Fe_{Mg} in monoclinic Mg3Se2S (Cc) (at (0.0, 0.24, 0.51) on Wyckoff site 4a, growth optimized to form this defect) was studied in r²SCAN+rVV10 with HSE06 band edges, where its formation energy at the VBM for charge state +1 equals -1.06 eV, its formation energy at the VBM for charge state 0 equals 0.44 eV and its formation energy at the VBM for charge state -1 equals 4.06 eV.

V_{Ca} in monoclinic Ca5ZnO6 (C2/m) (at (0, 0, 0) on Wyckoff site 2a, growth optimized to form this defect) was studied in r²SCAN with HSE06 band edges (remark: further charges may be stable), where its formation energy at the VBM for charge state +2 equals 1.88 eV, its formation energy at the VBM for charge state +1 equals 2.86 eV, its formation energy at the VBM for charge state 0 equals 3.58 eV, its formation energy at the VBM for charge state -1 equals 3.83 eV and its formation energy at the VBM for charge state -2 equals 4.95 eV.

Sn_{Zn} in chalcopyrite ZnSnN2 (I-42d) (Δμ from equilibrium with the host's decomposition products) was studied in r²SCAN with HSE06 band edges (remark: further charges may be stable), where its formation energy at the VBM for charge state +2 equals -1.81 eV and its formation energy at the VBM for charge state +1 equals -0.67 eV.

In_{S} in orthorhombic CaIn2S4 (Cccm) (Wyckoff 8l, (x, y, z) = (0.21, 0.93, 0), allowed chemical potentials minimizing the defect's ΔHf) was studied in r²SCAN with HSE06 band edges (remark: further charges may be stable), where its formation energy at the VBM for charge state -3 equals 11.15 eV.